First-principles data

At the r2SCAN with HSE06 band edges level, O-site P in monoclinic gallium(III) oxide (site 4i at 0.5 0 0.76) (remark: further charges may be stable) shows a unpaired electrons (charge +3) of 0.00, a unpaired electrons (charge +1) of 0.00, a unpaired electrons (charge 0) of 1 and a unpaired electrons (charge -1) of 0.00.
At the r2SCAN with HSE06 band edges level, an O monovacancy in tetragonal V2ZrCaO8 (I-4m2, No. 119) (site 8i at 0.32 0 0.06) (remark: further charges may be stable) shows a unpaired electrons (charge +2) of 0.00, a unpaired electrons (charge +1) of 1 and a unpaired electrons (charge 0) of 0.00.
According to r2SCAN with HSE06 band edges, an O monovacancy in orthorhombic Li4CaB2O6 (Pnnm, No. 58) (site 4g at 0.07 0.65 0) (remark: further charges may be stable) has a unpaired electrons (charge +2) of 0.00, a unpaired electrons (charge +1) of 1 and a unpaired electrons (charge 0) of 0.00.
At the r2SCAN with HSE06 band edges level, a native In interstitial in rhombohedral InF3 (indium(III) fluoride) (R-3c, No. 167) (remark: further charges may be stable) shows a unpaired electrons (charge +3) of 0.00, a unpaired electrons (charge +2) of 1 and a unpaired electrons (charge +1) of 0.00.
At the r2SCAN with HSE06 band edges level, a native Be interstitial in orthorhombic BeCdS2 (Pna21, No. 33) shows a unpaired electrons (charge +2) of 0.00, a unpaired electrons (charge +1) of 1, a unpaired electrons (charge 0) of 0.00 and a unpaired electrons (charge -1) of 1.
According to r2SCAN with HSE06 band edges, S-site N in rock salt cadmium sulphide has a unpaired electrons (charge +2) of 1 and a unpaired electrons (charge -1) of 0.00.
At the r2SCAN+rVV10 with HSE06 band edges level, Ba-site La in triclinic BaSb2F12 (barium hexafluoroantimonate) (P-1, No. 2) shows a unpaired electrons (charge +1) of 0.00, a unpaired electrons (charge 0) of 1 and a unpaired electrons (charge -1) of 0.00.